DFT results

crystal & symmetry & functional & remark & result \\
\hline
Al$_{3}$In$_{2}$AsSb$_{4}$ & R3m & PET-MAD-S 1.6 (machine-learned potential) & - & volume of the conventional unit cell (hexagonal axes) 908.7 Å³; number of atoms in the cell 30 \\
V$_{3}$TiO$_{6}$ & R3 & SOGGA & doubtful & volume of the conventional unit cell (hexagonal axes, 30 atoms) 287.1 Å³ \\
CsCl-type RuSc & - & DFT-r2SCAN & - & volume of the conventional unit cell (Z = 1) 32.56 Å³ \\
Rh$_{2}$CoTi$_{3}$ & P4/mmm & PET-OMat-S (machine-learned potential) & - & volume of the conventional unit cell 86.31 Å³; number of formula units Z 1 \\
SnAuMgLi & F$\bar{4}$3m & optB88-vdW & - & volume of the conventional unit cell 303.2 Å³; number of formula units Z 4 \\
AlB$_{4}$N$_{4}$P & R3m & DFT (LDA) & - & volume of the conventional unit cell (hexagonal axes) 231.6 Å³; number of formula units Z 3 \\
Ba18Sr35HgO54 & P1 & DFT-r2SCAN & - & volume of the conventional unit cell 1989 Å³; number of formula units Z 1; volume per atom 18.42 Å³ \\
Nb2MoAl12 & Cm & DFT-r2SCAN & - & volume of the conventional unit cell 494.4 Å³; number of formula units Z 2; volume per atom 16.48 Å³ \\
Fe$_{2}$Y$_{2}$C$_{3}$ & C2/m & DFT-r2SCAN & - & volume of the conventional unit cell (Z = 2) 173.5 Å³ \\
FeSrCaBaO$_{6}$ & I$\bar{4}$ & DFT-PBEsol & - & volume of the conventional unit cell (20 atoms) 274.9 Å³ \\
PtTl$_{2}$S$_{2}$ & P31m & r2SCAN+rVV10 & - & volume of the conventional unit cell (15 atoms) 361.5 Å³; volume per atom 24.10 Å³ \\
WS$_{3}$Cl & P$\bar{1}$ & r2SCAN+D4 & - & volume of the conventional unit cell 209.0 Å³; number of atoms in the cell 10; volume per atom 20.90 Å³ \\
CaMg2Cd2 & P4/mbm & DFT-PBE & - & volume of the conventional unit cell (10 atoms) 251.1 Å³ \\
HfSnSi2O8 & Immm & DFT-PBEsol & - & volume of the conventional unit cell (24 atoms) 240.8 Å³; volume per atom 10.03 Å³ \\
Al$_{2}$Co$_{3}$W & P4/mmm & r2SCAN+rVV10 & - & volume of the conventional unit cell 69.89 Å³; number of formula units Z 1; volume per atom 11.65 Å³ \\
NpWO6 & Pc & r2SCAN+U & - & volume of the conventional unit cell 239.5 Å³; number of atoms in the cell 16 \\
ZnBe$_{2}$Se$_{3}$ & Cc & PET-OMat-S (machine-learned potential) & - & volume of the conventional unit cell (Z = 4) 462.2 Å³ \\
Ge$_{3}$Si$_{7}$ & Imm2 & DFT-r2SCAN & - & volume of the conventional unit cell 417.2 Å³; number of formula units Z 2; volume per atom 20.86 Å³ \\
ZnSnB$_{2}$O$_{6}$ & R$\bar{3}$ & DFT-HSE06 & - & volume of the conventional unit cell (hexagonal axes) 290.1 Å³; number of atoms in the cell 30 \\
Ir$_{3}$Co & P4/mmm & DFT-r2SCAN & - & volume of the conventional unit cell 53.72 Å³; number of formula units Z 1; volume per atom 13.43 Å³ \\
AlLiSiC$_{2}$ & P2$_{1}$/c & DFT-r2SCAN & - & volume of the conventional unit cell (Z = 4) 214.2 Å³; volume per atom 10.71 Å³ \\
gold(III) chloride & P2$_{1}$/c & r2SCAN+rVV10 & - & volume of the conventional unit cell (Z = 4) 407.9 Å³; volume per atom 25.50 Å³ \\
Hf2Ta3Si4 & P41212 & DFT-r2SCAN & - & volume of the conventional unit cell 584.6 Å³; number of atoms in the cell 36 \\
gallium nitride & - & revPBE & - & volume of the conventional unit cell (4 atoms) 48.42 Å³ \\